Computed values

According to r²SCAN+rVV10, ZrSe2Br2 (P-1) has a m*_DOS,h of 3.3 m_e, an effective density of states in the valence band at room temperature of 1.5e+20 cm^-3 and a VB1–VB2 splitting of 0.40 eV.
At the r²SCAN+rVV10 level, Re2O5(SO4)2 (Pba2) shows a m*_DOS,h of 10 m_e, an effective density of states in the valence band at room temperature of 8.4e+20 cm^-3 and a VB1–VB2 splitting of 0.00 eV.
At the r²SCAN+U+rVV10 level, MnBrCl (C2/m, #12) shows a m*_DOS,h of 4.3 m_e, an effective density of states in the valence band at room temperature of 2.2e+20 cm^-3 and a separation of the two highest valence bands in the VBM spin channel of 0.00 eV.
At the r²SCAN+rVV10 level, TbErSe₂Br₂ (Pmm2, #25) shows a m*_DOS,h of 1.8 m_e, an effective density of states in the valence band at room temperature of 6.1e+19 cm^-3 and a VB1–VB2 splitting of 0.00 eV.
According to r²SCAN+rVV10, C9H4CoN2O4 (P21/c) has a m*_DOS,h of 12 m_e, an effective density of states in the valence band at room temperature of 1.1e+21 cm^-3 and a separation of the two highest valence bands in the VBM spin channel of 0.00 eV.
According to r²SCAN+rVV10, Cd₂Cl₃F (C2/m, #12) has a m*_DOS,h of 11 m_e, an effective density of states in the valence band at room temperature of 9.3e+20 cm^-3 and a VB1–VB2 splitting of 0.00 eV.
According to r²SCAN+rVV10, RbMgPO4·6H2O (Pmn21) has a m*_DOS,h of 18 m_e, an effective density of states in the valence band at room temperature of 1.9e+21 cm^-3 and a VB1–VB2 splitting of 0.00 eV.
At the r²SCAN+rVV10 level, InI2Br (P-1) shows a m*_DOS,h of 7.7 m_e, an effective density of states in the valence band at room temperature of 5.4e+20 cm^-3 and a VB1–VB2 splitting of 0.01 eV.
According to r²SCAN+rVV10, Hg(NO₃)I (mercury(II) iodide nitrate) (Pnma, #62) has a m*_DOS,h of 9.9 m_e, an effective density of states in the valence band at room temperature of 7.8e+20 cm^-3 and a VB1–VB2 splitting of 0.00 eV.
At the r²SCAN+rVV10 level, CuScCl₄ (C2/c, #15) shows a m*_DOS,h of 6.3 m_e, an effective density of states in the valence band at room temperature of 4e+20 cm^-3 and a VB1–VB2 splitting of 0.00 eV.
According to r²SCAN+rVV10, C14H18MgO6 (P21/c) has a m*_DOS,h of 5.7 m_e, an effective density of states in the valence band at room temperature of 3.4e+20 cm^-3 and a VB1–VB2 splitting of 0.02 eV.
At the r²SCAN+rVV10 level, DyI₂Cl (C2/m, #12) shows a m*_DOS,h of 1.2 m_e, an effective density of states in the valence band at room temperature of 3.5e+19 cm^-3 and a VB1–VB2 splitting of 0.37 eV.